First-principles data

At the hybrid DFT (HSE06) level, strontium molybdenum oxide (SrMo4O8) (P-1) shows a theoretical smallest direct band-gap energy E_g,dir of 0.96 eV.
According to DFT (r2SCAN), Na3Ba2B6O12F (P63/m) has an effective mass of conduction electrons within the a–b plane of 0.67 mₑ and an electron mass parallel to the c-axis of 0.39 mₑ.
According to DFT (r2SCAN), BaSnTeO6 (P312) has an occupation n_5p per Ba atom of 5.9, a Ba 5p-band center vs. VBM (occupied states) of -9.73 eV, an occupation n_5s per Sn atom of 0.7, a Sn 5s-band center vs. VBM (occupied states) of -5.83 eV, an occupation n_5p per Sn atom of 0.9 and a Sn 5p-band center vs. VBM (occupied states) of -3.32 eV.
According to DFT (r2SCAN), the Y-Au-Ga compound YAuGa4 (Cmcm) has a shortest Au–Ga bond length of 2.55 Å, a nearest-neighbour spacing d(Ga–Ga) of 2.72 Å and a shortest Y–Ga bond length of 2.82 Å.